With r²SCAN, we obtain for Y2CoGa (P4/mmm, tetragonal) an energy above hull of 44 meV/atom, a cohesive energy of 4.37 eV/atom, a states at Fermi level of 0.42 per eV per atom, an unenhanced Sommerfeld coefficient of 3.96 mJ/(mol K²) and a density of 5.96 g/cm³.
With r²SCAN, we obtain for ordered MgTa0.75Nb0.25N2 (R-3m, rhombohedral) an energy above hull of 99 meV/atom, a cohesive energy of 5.98 eV/atom, a states at Fermi level of 0.28 per eV per atom, an unenhanced Sommerfeld coefficient of 2.64 mJ/(mol K²), a density of 8.44 g/cm³ and a formation energy with spin-orbit coupling of -1.257 eV/atom.